Simulation summary

According to r2SCAN, W5NiIr4 [Pmma] has a M_tot of 0.00 μB per formula unit.
According to r²SCAN+U, YCu3V4O12 [C2/m] has a net magnetisation per formula unit of 2.0 Bohr magnetons.
According to HSEsol, rhombohedral magnesium vanadium oxide (MgVO₂) [R3̄m] has a total magnetic moment of 0.00 μB per formula unit.
At the r²SCAN+rVV10 level, cubic yttrium indium oxide (Y₃InO₆) [Ia3̄] shows a net magnetisation per formula unit of 0.00 Bohr magnetons.
According to optB88-vdW, cubic Cu-Mn-In compound Cu₂MnIn [Fm3̄m] has a magnetic moment of 3.7 μB per formula unit.
According to r2SCAN, hexagonal calcium palladium carbide (CaPdC₃) [P6/mmm] has a M_tot of 0.00 μB per formula unit.
At the r2SCAN level, MnPd6Al5 [Cmmm] shows a total spin moment of 0.00 μB/formula unit.
At the r²SCAN+rVV10 level, Ti2Be17 [R-3m] shows a net magnetic moment of 0.00 μB/formula unit.
According to PBE, Na3LiBr4 [Cmc21] has a total magnetic moment per formula unit of 0.00 μB.
At the r²SCAN+rVV10 level, rhombohedral CdZnTeSe [R3m] shows a net magnetisation per formula unit of 0.00 Bohr magnetons.
According to r²SCAN+U, monoclinic LaNiInRuO₆ [P2₁] has a total spin moment per formula unit of 0.00 μB.
According to r²SCAN+rVV10, monoclinic cobalt gold telluride (CoAuTe₄) [P2/m] has a net magnetic moment of 0.1 μB/formula unit.
At the r2SCAN level, orthorhombic niobium boride (Nb₂B) [Cmcm] shows a total magnetic moment of 0.00 μB/formula unit.
At the PBE level, monoclinic MnSbS₂Br [C2/m] shows a total spin moment per formula unit of 0.00 μB.
At the LDA level, tetragonal Ni-Ag-Pt compound NiAgPt₂ [P4/mmm] shows a total spin moment of 0.73 μB per formula unit.
At the HSE06 level, triclinic lutetium hafnium oxide (Lu₄Hf₃O₁₂) [P1̄] shows a net magnetic moment of 0.00 μB per formula unit.
According to r²SCAN+D4, monoclinic AuTeCl [P2₁/m] has a total spin moment per formula unit of 0.00 μB.
At the r2SCAN level, orthorhombic Sr₂Mn₄Si₃Ge [Amm2] (remark: doubtful: the cells may be in different spin or electronic states, so their differences needn't come from the stated change; another spin order may be lower) shows a magnetic moment per formula unit of 15.70 μB.
According to r2SCAN, orthorhombic cesium lithium magnesium iodide (CsLiMgI₄) [I222] has a net moment per formula unit of 0.00 μB.
At the r²SCAN+rVV10 level, orthorhombic niobium rhodium silicide (NbRhSi) [Pnma] shows a magnetic moment of 0.00 μB/formula unit.
According to r2SCAN, orthorhombic Zr₅Si₂Sb₂ [Cmce] has a total spin moment of 0.00 μB per formula unit.
According to r2SCAN, rhombohedral manganese platinum oxide (MnPtO₃) [R3̄] has a net moment of 0.00 μB/formula unit.
According to PBE+D3, CePt2 [Fd-3m] has a net magnetisation per formula unit of 0.73 Bohr magnetons.
At the r2SCAN level, Ta5Al3B [P63/mcm] shows a total magnetic moment per formula unit of 0.00 μB.